Computed values

[DFT-PBEsol] Li [Fm-3m]: electrical resistivity at 300 K = 9.8 μΩ cm; vs experiment: Li (bcc, Im-3m): resistivity 9.35 μΩ cm (295 K)
[DFT-PBEsol] AuCu3-type YIn3 [Pm-3m] (remark: doubtful): ⟨vF⟩ = 6.420 10⁵ m/s
[PET-MAD-S 1.6 (machine-learned potential)] InAl2P2As [P3m1]: bulk modulus B = 70 GPa
[DFT-HSE06] Hf1 O4 Sn1 [Cmmm]: cell volume per atom = 12.3 Å3/atom
[DFT-PBEsol] Bi1 Ni3 S2 Sn1 [R-3m]: phonon-limited electrical resistivity at 300 K in the lowest-resistivity direction = 16.98 μΩ cm, ratio of the largest to the smallest principal resistivity = 1.08, phonon contribution to the electrical resistivity at 77 K (Ziman formula) = 3.27 μΩ cm, phonon-limited (1/ρ)(dρ/dT) at T = 300 K = 0.36 % per K, electron momentum relaxation time at 300 K (Drude model) = 16.4 fs, plasma frequency (PBEsol) = 4.09 eV
[DFT-PBE] hafnium oxide [P42/nmc]: direction-averaged optical dielectric constant = 5.024; vs experiment: HfO2 (phase not stated): electronic permittivity 4 (refractive index squared)
[r²SCAN+rVV10] C1 Dy3 Sn1 [Pm-3m] (remark: 4f moments left out): net magnetic moment μ = 0.00 μB/atom
[DFT-r2SCAN] Te1 Ti3 [Pm-3n]: formation energy from the elements = -0.37 eV per atom